PET-OMAD-S (machine-learned potential) predicts that CuAu-ordered Ga2PAs has a S(298.15 K) of 122.00 J/(mol K). PET-OMAD-S (machine-learned potential) gives rhombohedral NaYS2 [R-3m] (under an applied pressure of 0.5 GPa) a S(298.15 K) of 121.20 J/(mol K). DFT (PBEsol) predicts that trigonal Ti2TaC2N [P-3m1] has a S(298.15 K) of 95.10 J/(mol K). DFT (PBEsol) predicts that tetragonal Al3Ag [P4/mmm] has a S(298.15 K) of 127.00 J/(mol K). DFT (PBEsol) gives hexagonal Li3Sb [P63/mmc] a S(298.15 K) of 111.08 J/(mol K). DFT (PBEsol) predicts that trigonal CdZn2S3 [P3m1] has a S(298.15 K) of 192.30 J/(mol K). PET-OMAD-S (machine-learned potential) gives hexagonal LiTaO3 [P6_322] a S(298.15 K) of 84.25 J/(mol K). When LiTaO3 (hexagonal, R3c) is measured, the standard entropy is 90 J/(mol K) (298 K). PET-OMAD-S (machine-learned potential) gives InBNSb [R3m] a S(298.15 K) of 93.32 J/(mol K). PET-OMAD-S (machine-learned potential) gives RuCu [P-6m2] a S(298.15 K) of 66.66 J/(mol K). PET-OMAD-S (machine-learned potential) predicts that trigonal SrZn2As2 [P-3m1] has a S(298.15 K) of 188.75 J/(mol K). DFT (PBEsol) gives delafossite CuScO2 [R-3m] a S(298.15 K) of 88.56 J/(mol K). DFT (PBEsol) predicts that wurtzite SiC (under an applied pressure of 6 GPa) has a S(298.15 K) of 16.780 J/(mol K). Measurements on SiC (phase not stated) at ambient pressure find a standard entropy of 3.97 cal/(mol K) (298 K). DFT (PBEsol) gives NiAs-type PtSb [P6_3/mmc] a S(298.15 K) of 88.50 J/(mol K). DFT (PBEsol) gives w-BN [P63mc] (at 4 GPa) a S(298.15 K) of 6.680 J/(mol K). In the lab, BN (phase not stated) at ambient pressure shows a standard entropy of 3.673 cal/(mol K) (298.15 K). DFT (PBEsol) gives trigonal GaAlBP3 [P3m1] a S(298.15 K) of 121.20 J/(mol K). DFT (PBEsol) predicts that rhombohedral ScAlN2 [R3m] has a S(298.15 K) of 54.28 J/(mol K). PET-OMAD-S (machine-learned potential) gives hexagonal Be [P6_3/mmc] a S(298.15 K) of 8.976 J/(mol K). When it is measured, the standard entropy is 9.56 J/(mol K) (hcp (A3), 298 K). DFT (PBEsol) predicts that matlockite-type BaFCl [P4/nmm] has a S(298.15 K) of 106.95 J/(mol K). DFT (PBEsol) gives hexagonal IrCuAl2 [P-6m2] a S(298.15 K) of 125.44 J/(mol K). DFT (PBEsol) predicts that rhombohedral TlYS2 [R-3m] has a S(298.15 K) of 155.00 J/(mol K).